tetragonal LaRuSn3 (I4mm, no. 107), indium-for-tin substitution (6-fold site), on 1 of 15 sublattice sites by r2SCAN meta-GGA → a 4.761 Å, lattice parameter c 11.11 Å, average nearest-neighbor distance at the 2-coordinate dopant site 2.638 Å, lattice volume change on a per-atom basis 0.088 %
AgAlSe2 (P-4m2), electrons by r2SCAN with spin–orbit coupling → Seebeck coefficient (1e+18 cm⁻³ doping, 600 K) -356 μV K⁻¹, Seebeck coefficient (1e+19 cm⁻³ doping, 600 K) -173 μV K⁻¹, Seebeck coefficient (1e+20 cm⁻³ doping, 600 K) -54 μV K⁻¹
orthorhombic CoRh2Pt5 (Fmmm, no. 69) by r2SCAN meta-GGA → magnetic polarization J 0.62 T, spin polarization ratio at the Fermi level -15 %
hexagonal Sr3Ta6Si4O26 (P-62m, no. 189), lanthanum-for-strontium substitution, under the most favorable growth conditions for the defect by r2SCAN with HSE06 band edges (remark: further charges may be stable) → energy of formation for net charge +1 with the electron chemical potential at the VBM -3.92 eV
tetragonal TiTa2Si2 (P4/mbm, no. 127) by PET-MAD-S 1.6 (machine-learned potential) → lowest Γ-point phonon frequency excluding acoustic modes (imaginary reported as negative) 107.8 cm-1
Au6InAl (P4/mmm) by DFT (PBEsol) (remark: without LO-TO splitting) → highest Γ-point phonon frequency 197 cm-1
Sc10RuZn3 (P63/mmc) by r2SCAN meta-GGA → average atomic basin volume of scandium from Bader analysis 15.7 Å^3, average atomic basin volume of ruthenium from Bader analysis 35.6 Å^3, average atomic basin volume of zinc from Bader analysis 30.2 Å^3
cubic ZrIrBi (F-43m, no. 216) by the relaxation of a second structure type (r2SCAN) → DFT bandgap change ΔEg on going to the ZrBeSi-type phase -0.55 eV, volume difference of the ZrBeSi-type polymorph relative to the original structure -10.8 %